AgScSe₂ (P3̄m1, no. 164) / PBEsol / unit cell volume (4 atoms): 83.24 Å³
Li3(CN2)(N3) (Cm) / r²SCAN / cell volume (18 atoms): 228.6 Å³
TcRaO₃ (P6₃/mmc, no. 194) / r²SCAN / cell volume V: 289.4 Å³ / number of formula units Z: 4 / volume per atom: 14.47 Å³
Ti2NbRu3 (Amm2) / PET-OMat-S (machine-learned potential) / volume of the conventional unit cell (12 atoms): 184.7 Å³
Al₄Fe₃Mn₂ (I4/mmm, no. 139) / r²SCAN / cell volume V: 233.6 Å³ / number of atoms in the cell: 18 / volume per atom: 12.98 Å³
ThSbAs (P4/nmm, no. 129) / PBE / conventional cell volume: 160.2 Å³ / number of atoms in the cell: 6
SnInCa₄Ge₄ (P4/m, no. 83) / r²SCAN / volume of the unit cell (10 atoms): 242.3 Å³
HfSiO₄ (I4₁/amd, no. 141) / r²SCAN / volume of the conventional unit cell: 256.4 Å³ / number of atoms in the cell: 24 / volume per atom: 10.68 Å³
Al₂MnSi (P6₃/mmc, no. 194) / r²SCAN / unit cell volume (8 atoms): 109.2 Å³
AuHg2InS4 (Cm) / r²SCAN / unit cell volume: 405.8 Å³ / number of formula units Z: 2 / volume per atom: 25.36 Å³
ordered AlSb₀.₇₅As₀.₂₅ (P4̄3m, no. 215) / r2SCAN+rVV10 / unit cell volume (8 atoms): 219.8 Å³ / volume per atom: 27.48 Å³
Zn₂SrTl₂S₄ (C2/m, no. 12) / vdW-DF2 / cell volume (Z = 2): 510.0 Å³
Ag₅PO₄ (P31m, no. 157) / r2SCAN+rVV10 / conventional cell volume (10 atoms): 141.5 Å³ / volume per atom: 14.15 Å³
Zn₃BeS₂Se₂ (Cmm2, no. 35) / r²SCAN / volume of the unit cell: 314.8 Å³ / number of formula units Z: 2
Pb₂HfGeO₈ (Cmm2, no. 35) / PBEsol / volume of the conventional unit cell (Z = 2): 298.6 Å³
Zn₂CdS₃ (P31m, no. 157) / r2SCAN+D3(BJ)-ATM / unit cell volume: 253.8 Å³ / number of atoms in the cell: 12